Simulation summary

Crystal; Space group; Theory; Remark; Result
PuSbTe; P4/nmm; DFT (r2SCAN); other calculations of this phase find no net moment; magnetic moment per formula unit 4.90 μB
Fe2Al intermetallic; I4/mmm; hybrid DFT (HSE06); doubtful: it relaxed to a cell whose proportions differ from the given one's by over 8%; total spin moment per formula unit 5.44 μB
Ba2Mn4SbP3; P4mm; r2SCAN+rVV10; -; magnetic moment 0.00 μB/formula unit
Zr5Co2SiGe3; P3m1; v2-sregTM; another spin order may be lower; magnetic moment per formula unit 1.07 μB
YWN3; Pna21; r2SCANh; -; magnetic moment per formula unit 0.00 μB
Ba3Mn2O7 (barium manganese oxide); Imm2; hybrid DFT (HSE06); another spin order may be lower; total magnetic moment per formula unit 6.0 μB
monoclinic Na2Co2TeO6; -; hybrid DFT (HSE06); other calculations of this phase find no net moment; magnetic moment per formula unit 6.00 μB
Co2GeSi; P4/mmm; AM05; another spin order may be lower; net magnetic moment 0.82 μB/formula unit
CoPd intermetallic; R-3m; DFT (PBEsol); -; total spin moment 2.17 μB/formula unit
FrRa2Cr2F11 (francium radium chromium fluoride); I4/mmm; r2SCAN+U; -; total magnetization 0.00 μB per formula unit
AgNiSi2O6; C2/c; DFT (r2SCAN); -; total magnetic moment 0.00 μB/formula unit
KNb2B2O2; R-3m; DFT (r2SCAN); -; magnetic moment 0.00 μB per formula unit
chalcopyrite MgSiAs2; I-42d; r2SCAN+rVV10; -; magnetic moment 0.00 μB per formula unit
Cr2TiNbHf2N6; C2; DFT (r2SCAN); another spin order may be lower; total magnetic moment 4.53 μB/formula unit
Li3CuTe2 (lithium copper telluride); Ibam; DFT (r2SCAN); -; total magnetic moment 0.00 μB per formula unit
YNi7O12 (yttrium nickel oxide); Im-3; DFT (r2SCAN); -; total magnetic moment per formula unit 7.0 μB
TaRe2S5Se; P3m1; BEEF-vdW; another spin order may be lower; net magnetic moment 0.73 μB/formula unit
LaAlSi (lanthanum aluminum silicide); P63/mmc; DFT (r2SCAN); -; magnetic moment 0.00 μB per formula unit
Mn2Co4SnSb; R-3m; rVV10; another spin order may be lower; total magnetic moment 11.00 μB per formula unit
Cs2CrCl6 (cesium chromium chloride); I4/mmm; DFT (r2SCAN); the magnetic order is undecided; magnetic moment 0.00 μB/formula unit
Gd3Rb2TlS6 (gadolinium rubidium thallium sulfide); C2/m; PBEsol+U+SOC; another spin order may be lower; magnetic moment per formula unit 20.87 μB
Dy3S3I2Br; C2/m; DFT (PBE); 4f moments left out; total magnetic moment 0.00 μB/formula unit
SrZnO2 (strontium zincate); I-4m2; DFT (r2SCAN); -; total magnetic moment per formula unit 0.00 μB
Sc5Si2S3; C2/m; DFT (r2SCAN); -; total magnetization 0.00 μB per formula unit
LaVMn2 intermetallic; R-3m; DFT (r2SCAN); -; net magnetic moment 3.67 μB/formula unit
Zr4WCr intermetallic; P4/mmm; DFT (PBEsol); another spin order may be lower; magnetic moment 1.16 μB per formula unit
AcCuS2 (actinium copper sulfide); Cmc21; DFT (r2SCAN); -; total magnetic moment 0.00 μB/formula unit
InCoF6; R-3; DFT (r2SCAN); other calculations of this phase find no net moment; net moment 4.0 μB/formula unit
Cs2MnSe3 (cesium manganese selenide); Cmcm; r2SCAN+rVV10; -; total magnetic moment per formula unit 3.0 μB
Li2TaOsO6 (lithium tantalum osmium oxide); R3; DFT (PBEsol); other calculations of this phase find no net moment; total spin moment 2.07 μB per formula unit
ErPdBi intermetallic; F-43m; DFT (r2SCAN); other calculations of this phase find no net moment; total magnetic moment per formula unit 2.90 μB
Sc2ON; Pmmn; DFT (r2SCAN); -; total magnetic moment 0.00 μB/formula unit